Calculated properties

* Ba6Sb2AsTe (P21/c, No. 14): r2SCAN+rVV10 5p-projected local density of states at the Fermi level per eV per tellurium atom 0.041
* Bi5Rh3La2 (Cmc21, No. 36): r2SCAN+rVV10 mean Bader atomic volume of lanthanum 22.6 Å^3, mean Bader atomic volume of rhodium 21.7 Å^3, mean Bader atomic volume of bismuth 26.7 Å^3